DFT results

Task: estimate the r²SCAN result for NaYSnS4 [P4122].
Answer: volume of the unit cell 703.4 Å³, number of atoms in the cell 28 and volume per atom 25.12 Å³

Task: estimate the r²SCAN result for NaBiHfTiO6 [F-43m].
Answer: volume of the unit cell 499.2 Å³, number of formula units Z 4 and volume per atom 12.48 Å³

Q: What does r²SCAN give for Ni2Mn [I4/mmm, #139]?
A: The volume of the unit cell is 67.92 Å³, the number of atoms in the cell is 6 and the volume per atom is 11.32 Å³.

Task: estimate the r²SCAN result for Cu4AgAu3 [I4/mmm].
Answer: volume of the unit cell (16 atoms) 231.8 Å³ and volume per atom 14.49 Å³

Q: What does r²SCAN+rVV10 give for Sr5P8 [C2/m, #12]?
A: The volume of the unit cell is 665.9 Å³, the number of atoms in the cell is 26 and the volume per atom is 25.61 Å³.

Task: estimate the PBE+U result for Cs2TlMnCl6 [R-3m].
Answer: volume of the unit cell (hexagonal axes) 1910 Å³ and number of formula units Z 6

Task: estimate the AM05 result for LaZr3 [P4/mmm].
Answer: volume of the unit cell 98.42 Å³ and number of formula units Z 1

Task: estimate the r²SCAN result for Ru4FeSc3 [P4/mmm, #123].
Answer: volume of the unit cell (8 atoms) 123.8 Å³

Task: estimate the r²SCAN result for Y2SbO2 [I4/mmm].
Answer: volume of the unit cell 196.2 Å³ and number of formula units Z 2

Task: estimate the r²SCAN result for cubic inverse perovskite Ca3SiO.
Answer: volume of the unit cell (Z = 1) 103.6 Å³ and volume per atom 20.71 Å³

Q: What does r²SCAN+rVV10 give for BeSrBa2O4 [P-3c1, #165]?
A: The volume of the unit cell is 784.8 Å³ and the number of atoms in the cell is 48.

Q: What does GGA-PBEsol give for PtMnTe [R3m, #160]?
A: The volume of the unit cell (hexagonal axes) is 182.1 Å³ and the number of atoms in the cell is 9.

Task: estimate the HSE result for FeNi2SbO6 [R3, #146].
Answer: volume of the unit cell (hexagonal axes, 30 atoms) 312.0 Å³

Q: What does LDA give for Ti2TaC2N [P3m1, #156]?
A: The volume of the unit cell (Z = 1) is 59.72 Å³.

Q: What does rVV10 give for CaPb2I6 [C2/m]?
A: The volume of the unit cell is 756.5 Å³, the number of atoms in the cell is 18 and the volume per atom is 42.03 Å³.

Q: What does LDA give for MnP-type platinum monosilicide?
A: The volume of the unit cell (Z = 4) is 117.9 Å³ and the volume per atom is 14.74 Å³.